Calculated properties

r2SCAN+U+rVV10 gives Tl4VBr7 (space group C2/m) a largest magnetic moment from the spin density integrated over an atomic sphere of 1.87 Bohr magnetons.
r²SCAN gives Mg2CrPd5 (space group Pbam, No. 55) a largest magnetic moment from the spin density integrated over an atomic sphere of 3.35 Bohr magnetons and an energy of the most stable non-altermagnetic spin configuration with respect to the most stable altermagnetic one of -24 meV per magnetic atom.
r2SCAN+U+rVV10 predicts that BiFe2Cl8 (space group C2/m, No. 12) has a largest magnetic moment from the spin density integrated over an atomic sphere of 3.65 Bohr magnetons.
r²SCAN predicts that Fe4Zn3 (space group I4/mmm, No. 139) has a largest magnetic moment from the spin density integrated over an atomic sphere of 2.77 Bohr magnetons.
r²SCAN predicts that Cr3CoPd12 (space group P4/mmm, No. 123) has a largest magnetic moment from the spin density integrated over an atomic sphere of 3.44 Bohr magnetons.
r2SCAN+U predicts that Mg2NiO3 (space group C2/m, No. 12) has a largest magnetic moment from the spin density integrated over an atomic sphere of 1.69 Bohr magnetons.
r²SCAN predicts that BaGd2ZnO5 (space group Pnma) has a largest magnetic moment from the spin density integrated over an atomic sphere of 6.87 Bohr magnetons and an energy of the most stable non-altermagnetic spin configuration with respect to the most stable altermagnetic one of -0.3 meV per magnetic atom.
r2SCAN+rVV10 predicts that Re2NS2Cl11 (space group C2/c, No. 15) has a largest magnetic moment from the spin density integrated over an atomic sphere of 1.31 Bohr magnetons and an energy of the most stable non-altermagnetic spin configuration with respect to the most stable altermagnetic one of -1.9 meV per magnetic atom.
r2SCAN+rVV10 predicts that V2Te3 (space group C2/m, No. 12) has a largest magnetic moment from the spin density integrated over an atomic sphere of 1.65 Bohr magnetons.
r2SCAN+U gives O3-type NaFeO2 a largest magnetic moment from the spin density integrated over an atomic sphere of 4.03 Bohr magnetons. Measurements on NaFeO2 (β, Pna21) find an ordered moment of 4.2 μB (for Fe, 290 K).
r²SCAN predicts that Ac2ReO6 (space group P21/c, No. 14) has a largest magnetic moment from the spin density integrated over an atomic sphere of 0.40 Bohr magnetons and an energy of the most stable non-altermagnetic spin configuration with respect to the most stable altermagnetic one of -4.2 meV per magnetic atom.
r²SCAN predicts that Zr5IrCu4 (space group P4/mmm, No. 123) has a largest magnetic moment from the spin density integrated over an atomic sphere of 0.39 Bohr magnetons.